Computed values

Compound, Space group, Theory, Remark, Result
IrPtAl2, Fm-3m, HISS, -, lowest zone-center optical phonon frequency (negative if imaginary) 102.3 cm-1
Fe6PdCuAl8, R3m, r2SCAN, the magnetic order is undecided, net magnetization 0.00 Bohr magnetons per atom